{"formula": "LaB3O6", "sg": "P21/c", "xc": "r²SCAN", "volume of the conventional unit cell (Z = 4) [Å³]": 364.0}
{"formula": "CeNi3Te6", "sg": "#148", "xc": "r²SCAN", "volume of the unit cell (hexagonal axes) [Å³]": 826.8, "number of atoms in the cell": 30, "volume per atom [Å³]": 27.56}